Computed values

Calculations on VO (space group P4/nmm, No. 129) (sheared by +1.5% between the [100] and [001] axes) with r2SCAN meta-GGA yield a lowest optical phonon at the zone centre (negative if imaginary) of 127.2 cm⁻¹.